{"formula": "SrPb₅Te₆", "sg": "C2/m", "case": "+1.5% biaxial strain in the (010) plane", "xc": "r2SCAN", "theoretical band gap [eV]": 1.42}
{"formula": "TlRa₂BiO₆", "sg": "I4/m", "xc": "r2SCAN", "field gradient Vzz (Tl) [×10²¹ V/m²]": 9.76, "field gradient's asymmetry (Tl)": 0.01, "field gradient Vzz (Ra) [×10²¹ V/m²]": -7.76, "field gradient's asymmetry (Ra)": 0.00, "field gradient Vzz (Bi) [×10²¹ V/m²]": -6.14, "field gradient's asymmetry (Bi)": 0.00}
{"formula": "SrAg₂MgF₆", "sg": "P2₁/c", "xc": "r2SCAN", "elastic constant (C46) [GPa]": 6.3}
{"formula": "TiNi₄Rh", "sg": "F4̄3m", "xc": "r2SCAN", "magnetisation [T]": 0.31, "spin polarisation at Fermi level [%]": -52}
{"formula": "La₂P", "sg": "Pnnm", "xc": "HSE12s", "theoretical band gap [eV]": 0.00}
{"formula": "Rb₄HCl₂F", "sg": "P2/m", "xc": "HSE06", "theoretical least direct gap [eV]": 5.25, "theoretical band gap with spin-orbit coupling [eV]": 5.04}
{"formula": "K₂ZnSn₂Se₆", "sg": "P4/ncc", "case": "on the r2SCAN+rVV10 structure", "xc": "G0W0 and the Bethe-Salpeter equation, for the lowest exciton, which may be dark or indirect", "remark": "estimated for the indirect exciton, with the direct one at 2.82 eV", "theoretical optical gap [eV]": 2.75, "experiment": "K2ZnSn2Se6 (tetragonal): band gap = 1.71 eV"}
{"formula": "CdZn₂Te₂Se", "sg": "Cc", "xc": "HSE06+D3", "volume [Å³ per atom]": 27.4}
{"formula": "BaW₂O₆", "sg": "C2/m", "xc": "r2SCAN+U", "gap slope with pressure [meV/GPa]": -12.7, "theoretical gap slope with log volume [eV]": 1.05, "theoretical least direct gap slope with log volume [eV]": 0.71, "log moment slope with log volume": 0.11, "hydrostatic bulk modulus [GPa]": 82.4}
{"formula": "Cs₂KGdCl₆", "sg": "Fm3̄m", "xc": "r2SCAN+rVV10", "highest NQR line (Cl) [MHz]": 1.59}
{"formula": "Nb₅Rh₄Ir", "sg": "P4/mmm", "xc": "r2SCAN", "elastic constant (C11) [GPa]": 397, "elastic constant (C12) [GPa]": 138, "elastic constant (C13) [GPa]": 182, "elastic constant (C33) [GPa]": 405, "elastic constant (C44) [GPa]": 112, "elastic constant (C66) [GPa]": 32.5}
{"formula": "Al11O15N", "sg": "P1", "case": "Mg on Al's site, site 1a at 0.53 0.0 0.48, in the growth that favours it most", "xc": "r2SCAN with HSE06 band edges", "formation energy with Fermi level at valence band top (charge 0) [eV]": 2.48, "formation energy with Fermi level at valence band top (charge -1) [eV]": 4.30}